formula & symmetry & method & result \\
\hline
In₄Al₃N₂Sb₅ & R3m & r²SCAN & volume of the conventional unit cell (hexagonal axes, 42 atoms) 1119 Å³ \\
Mn3ZrS5 & C2/m & r2SCAN+rVV10 & cell volume 1279 Å³; number of formula units Z 8 \\